Calculated properties

Q: What does r²SCAN give for CuHf (No. 51)?
A: The density is 12.07 g/cm³, the mean distance to the nearest neighbour is 2.698 Å, the lattice constant a is 4.464 Å, the lattice constant b is 3.205 Å, the lattice constant c is 4.654 Å and the mean distance from the Cu site to its 12 nearest neighbours is 2.882 Å.

Q: What does r²SCAN give for BaBe2Si2O7 (Pmn21)?
A: The density is 4.01 g/cm³, the energy above competing phases is -39 meV/atom and the cohesive energy is 6.40 eV/atom.
Measurements on BaBe2Si2O7 (barylite, Pna21) find a density of 4.038 g/cm³ (calculated from X-ray cell).

Task: estimate the GGA-PBEsol result for Mn7Pd3 (No. 12) (remark: doubtful).
Answer: density 9.128 g/cm³, mean distance to the nearest neighbour 2.554 Å, lattice constant a 13.47 Å, lattice constant b 3.707 Å, lattice constant c 5.250 Å and β of the conventional cell 102.4 °

Q: What does r²SCAN give for CaCl2F8 (I422)?
A: The density is 2.76 g/cm³, the energy above competing phases is 58 meV/atom and the cohesive energy is 2.65 eV/atom.

Q: What does r²SCAN give for AlBi2FeO6 (No. 4)?
A: The density is 7.76 g/cm³, the energy above competing phases is 44 meV/atom and the cohesive energy is 4.84 eV/atom.

Task: estimate the r2SCAN+rVV10 result for a-Ga23Ge7Se56Te14 (remark: a learned potential made the glass).
Answer: density 4.755 g/cm³, Young's modulus 23.5 GPa, mean coordination 2.81, mean bond length 2.458 Å and formation energy -0.349 eV/atom

Q: What does r2SCAN+rVV10 give for FeCN3H6S2 (No. 15)?
A: The density is 1.91 g/cm³, the energy above competing phases is 9 meV/atom and the cohesive energy is 4.00 eV/atom.

Task: estimate the r2SCAN+U+rVV10 result for Cu2Hg2SnO5 (P-1).
Answer: density 8.32 g/cm³ and energy above competing phases 133 meV/atom